Calculations on Hf3Ta5V4 (I4mm, no. 107) with HSEsol yield a unit cell volume (Z = 2) of 413.0 Å³ and a volume per atom of 17.21 Å³.